Computed values

## PbVO$_3$Cl (Pnma, No. 62)
r2SCAN+rVV10 results
unit cell volume: 373.2 Å³
number of formula units Z: 4

## Zr2S3 (R-3)
DFT (PBEsol) results
unit cell volume (hexagonal axes): 606.8 Å³
number of atoms in the cell: 30

## FeGe (C2/m, No. 12)
r2SCAN meta-GGA results
volume of the conventional unit cell (16 atoms): 227.2 Å³
volume per atom: 14.20 Å³

## Cs$_2$MnCl$_4$ (I4/mmm, No. 139)
r2SCAN+U results
volume of the conventional unit cell: 451.6 Å³
number of atoms in the cell: 14
volume per atom: 32.26 Å³

## Ge5Si3 (P3m1)
GFN1-xTB (tight binding) results
volume of the conventional unit cell: 186.7 Å³
number of formula units Z: 1

## BaCoF$_4$ (I$\bar{4}$2m, No. 121)
r2SCAN meta-GGA results
cell volume (Z = 2): 211.6 Å³
volume per atom: 17.63 Å³

## AgBiOBr2 (P21/m)
DFT (PBEsol) results
volume of the conventional unit cell (10 atoms): 216.1 Å³
volume per atom: 21.61 Å³

## NaSrCd2GeBi (P3m1)
r2SCAN+rVV10 results
cell volume V: 157.9 Å³
number of formula units Z: 1
volume per atom: 26.31 Å³

## Rb$_2$Mn$_2$O$_3$(TeO$_3$)$_2$ (R3m, No. 160)
r2SCAN+U results
unit cell volume (hexagonal axes, Z = 3): 693.0 Å³

## In5Sc3N8 (Cmm2)
PET-MAD-S 1.6 (machine-learned potential) results
unit-cell volume: 487.3 Å³
number of formula units Z: 2
volume per atom: 15.23 Å³

## GeO$_2$ (Fddd, No. 70)
DFT (PBEsol) results
remark: doubtful
conventional cell volume (48 atoms): 794.3 Å³
volume per atom: 16.55 Å³

## RbWBr$_6$ (C2/c, No. 15)
r2SCAN+U+rVV10 results
cell volume (Z = 4): 987.2 Å³

## MgCd2ZnSe4 (Cm)
r2SCAN+D3(BJ) results
unit cell volume: 419.1 Å³
number of formula units Z: 2

## Zr$_4$Ni$_2$H$_9$ (P$\bar{1}$, No. 2)
r2SCAN meta-GGA results
unit-cell volume: 261.6 Å³
number of atoms in the cell: 30

## MgBeGe$_2$P$_4$ (I$\bar{4}$, No. 82)
MS1 results
volume of the unit cell: 315.7 Å³
number of atoms in the cell: 16

## Li$_2$SrPaBr$_8$ (P$\bar{1}$, No. 2)
r2SCAN+rVV10 results
unit cell volume (12 atoms): 387.7 Å³